Task: estimate the r²SCAN result for rhombohedral Ti$_3$Mo$_2$C$_3$N$_2$ (space group R-3m).
Answer: net moment 0.00 μB/formula unit

Q: What does r²SCAN give for monoclinic ScIr$_2$Si$_2$ (space group P2$_1$/c)?
A: The net moment is 0.00 μB/formula unit.

Task: estimate the r²SCAN result for orthorhombic TiIrGe (space group Pnma).
Answer: net moment 0.00 μB/formula unit

Q: What does r²SCAN give for monoclinic K$_3$Co$_{12}$Ge$_2$As$_{34}$ (space group C2/m) (remark: the magnetic order is undecided)?
A: The net moment is 0.73 μB/formula unit.

Task: estimate the r2SCAN+rVV10 result for orthorhombic (SOF$_3$)(AsF$_6$) (space group Pnma).
Answer: net moment 0.00 μB/formula unit

Q: What does r²SCAN give for AlTiTaN4 (space group Pmma)?
A: The net moment is 0.00 μB/formula unit.

Q: What does r2SCAN+rVV10 give for orthorhombic Rb$_2$CaSnO$_4$ (space group Pbcn)?
A: The net moment is 0.00 μB/formula unit.

Task: estimate the r²SCAN result for rhombohedral GeAs$_2$Te$_4$ (space group R-3m).
Answer: net moment 0.00 μB/formula unit